Simulation summary

W3Pd (Pm-3n) by PET-OMat-S (machine-learned potential) -> unit-cell volume 127.5 Å³, number of formula units Z 2
In2Cu2Ca2Ba (R-3m) by r²SCAN -> unit-cell volume (hexagonal axes) 616.9 Å³, number of formula units Z 3